First-principles data

rhombohedral Mg2TeSe (space group R3m) by HSEsol -> magnetic moment per formula unit 0.00 μB
tetragonal ZnAu2Ti (space group P4/mmm) by DFT-r2SCAN -> total spin moment 1.12 μB/formula unit
monoclinic VNbO4 (space group P2/c) by r2SCANh -> magnetic moment per formula unit 0.00 μB
NaPr2OsO6 (space group P21/c) by DFT-r2SCAN (remark: 4f moments left out) -> magnetic moment per formula unit 0.00 μB
rhombohedral MgZn7O16 (space group R-3) by r2SCANh -> total magnetic moment 0.00 μB per formula unit
VO2(B) (space group C2/m) by DFT-PBE -> total magnetic moment 1.00 μB per formula unit
BiReO5 (space group P-1) by rev-vdW-DF2 -> net moment per formula unit 0.00 μB
monoclinic NiMnO2 (space group P2/m) by DFT-PBE -> net magnetic moment 0.00 μB per formula unit